Calculated properties

- Cu₅P (C2/m, #12): DFT (r2SCAN) ρ × λ (worst axis) 12.9 ×10⁻¹⁶ Ω m²
- P-3m1 HfS2(0001) on R-3c TeO3(0001): r2SCAN+rVV10 with HSE06 band edges band offset VBM(HfS₂) − VBM(TeO₃) 2.24 eV, band offset CBM(HfS₂) − CBM(TeO₃) 0.94 eV